brannerite-type zinc metavanadate by PET-MAD-S 1.6 (machine-learned potential) => unit cell volume 197.7 Å³, number of formula units Z 2